formula, symmetry, system, method, AMSET-calculated hole mobility μh at 300 K [cm²/(V s)], second-best-axis μp at 300 K computed with AMSET [cm²/(V s)], Fröhlich scattering fraction for holes in the impurity-free crystal at 300 K [%], intrinsic hole–polar-phonon scattering rate at 300 K [per ps], AMSET-calculated mobility at 300 K for a hole concentration of 10¹⁹ cm⁻³ [cm²/(V s)], p-type conductivity at p = 10¹⁹ cm⁻³ and 300 K (AMSET) [S/cm]
quaternary Heusler TiFeCoAl, -, "temperature: 300, bands: hse06, carriers: holes, doping: 19", "AMSET without the carriers' screening of phonons (r²SCAN's bands fitted to HSE06's, with spin-orbit coupling)", 281, 281, 89, 6.9, 177, 284
AcAs, No. 225, "temperature: 300, bands: hse06, carriers: holes, doping: 19", "AMSET without the carriers' screening of phonons (r²SCAN's bands fitted to HSE06's, with spin-orbit coupling)", 101, 101, 98, 56.8, 85, 136